BaCaZn3 (Cmcm); r2SCAN meta-GGA; shear modulus 8.4 GPa; Young's modulus 23.2 GPa; Poisson ratio 0.38; density 4.50 g/cm³; hydrostatic bulk modulus 30.9 GPa; universal anisotropy index 0.73